First-principles data

PIO4 (I-4) by r²SCAN -> shear modulus 32 GPa, Young's modulus 78 GPa
In₃SbS₃ (Cm) by HSE06 -> formation energy -0.48 eV per atom